Calculated properties

compound; space group; system; method; remark; result
NaCeTe2; R-3m, rhombohedral; -; r²SCAN+rVV10; -; "principal EFG component Vzz at the Na site -0.011 ×10²¹ V/m²; sodium electric field gradient (EFG) asymmetry parameter 0.02; modulus of the sodium nuclear quadrupole coupling e²Qq/h 0.028 MHz; maximum sodium nuclear quadrupole resonance (NQR) frequency 0.014 MHz; principal EFG component Vzz at the Te site -0.27 ×10²¹ V/m²; tellurium electric field gradient (EFG) asymmetry parameter 0.11"
RbNaTeBr6; P312; -; r²SCAN+rVV10; -; "in-plane electron effective mass m*ab 2.1 mₑ; electron m* (∥ c) 1.1 mₑ"
ScPdNiIn; F-43m; -; LDA; -; formation enthalpy -0.7 eV/atom
Ba3(BO3)2; Pnnm, orthorhombic; -; r2SCAN; -; "elastic constant C11 96.5 GPa; elastic constant C12 51.2 GPa; elastic constant C13 66.5 GPa; elastic constant C22 110 GPa; elastic constant C23 39.8 GPa; elastic constant C33 104 GPa"
NaLuO2(10-10) slab; R-3m, rhombohedral; 9.5 Å film; r²SCAN+D3(BJ); -; valence band maximum below the vacuum level 2.9 eV
Pt6AuCu5; Immm, orthorhombic; -; BEEF-vdW; -; average DOS within approximately ±0.4 eV of the Fermi level 1.000 states/eV per atom
GaH4Br; P1, triclinic; -; HSE06; -; "theoretical min. direct gap 4.10 eV; theoretical electronic band gap Eg with SOC included 3.54 eV; theoretical lowest direct bandgap including spin-orbit interaction 4.08 eV"
C16H10ClNO2; P-1; -; r²SCAN+rVV10; -; "effective hole mass 21° away from the [1−11] direction 12 mₑ; effective hole mass 14° away from the [110] direction 22 mₑ; effective hole mass 5° away from the [1−1−1] direction 29 mₑ"
MgCdPbHgSe4; I-4; -; HSE06; -; theoretical direct gap Eg,dir 2.307 eV
ScSiTe3; P-31m, trigonal; vacancy on the Sc sublattice (V_Sc); r²SCAN+rVV10 with HSE06 band edges; further charges may be stable; "charge-state transition level (+1/0) referenced to the VBM 0.47 eV; donor ionization energy (+1/0) 0.77 eV; acceptor ionization energy (0/-1) 0.59 eV; charge-state transition level (0/-1) under the CBM 0.65 eV; charge-state transition level (-1/-2) referenced to the VBM 0.86 eV; charge-state transition level (-1/-2) under the CBM 0.38 eV"
Ti9Zn2Al; P4/mmm, tetragonal; -; r2SCAN; -; "modulus of elasticity in shear 61.8 GPa; elastic modulus 156 GPa; Poisson's ratio σ 0.26; density ρ 5.01 g/cm^3; bulk modulus B 108 GPa; universal anisotropic index 0.40"
TaP2NCl12; C2/c; -; r²SCAN+rVV10; -; cohesive energy Ec including the spin-orbit interaction 3.37 eV/atom
TaV2Al4; I4/mmm; -; r2SCAN; -; "V–V nearest-neighbor distance 2.55 Å; Al–Al nearest-neighbor distance 2.56 Å; dNN(Ta–Al) 2.76 Å"
Be4FeSi; F-43m, cubic; -; PET-OMat-S (machine-learned potential); -; formation enthalpy -0.3 eV/atom
TaVO5; P4/n, tetragonal; -; r2SCAN; -; me* 1.00 mₑ
LaAuGe3; Cmcm, orthorhombic; -; r2SCAN; -; "unscreened intraband plasma energy 5.53 eV; minimum principal-axis bare plasma energy ħω_p,min 2.97 eV; lowest bulk plasmon energy 14.15 eV; −ε1/ε2 at 633 nm 0.34; αs (opaque sample) 34 %; T_lum (film thickness 10 nm) 20 %"